formula	symmetry	functional	result
Sc3HfN4	Cmmm	HSE06	conventional cell volume 181.3 Å³; number of formula units Z 2
Ti2CoPtNi2Zn2	C222	r²SCAN	conventional cell volume (16 atoms) 205.3 Å³
Sc5Sn3	P6_3/mcm	LAK	conventional cell volume (Z = 2) 385.3 Å³; volume per atom 24.08 Å³
SrNi2Sb2	I4/mmm	r²SCAN	conventional cell volume 212.8 Å³; number of atoms in the cell 10
Lu2CrO6	I-42m	HSE06	conventional cell volume (18 atoms) 232.6 Å³; volume per atom 12.92 Å³
Hf3TlC2	P6_3/mmc	PBEsol	conventional cell volume (12 atoms) 188.0 Å³; volume per atom 15.67 Å³
Mg2NbN3	C2/c	r²SCAN	conventional cell volume (Z = 4) 294.2 Å³; volume per atom 12.26 Å³
ZrN	R3m	HSE06	conventional cell volume (hexagonal axes) 145.2 Å³; number of formula units Z 6; volume per atom 12.10 Å³